Simulation summary

According to r2SCAN, SnGeO₄ (space group I4̄m2, No. 119) has an E_f of -1.70 eV/atom.
According to LDA, AgCl₃ (space group R3̄m, No. 166) (remark: doubtful: it relaxed to a cell whose proportions differ from the given one's by over 8%) has an E_f of -0.39 eV/atom.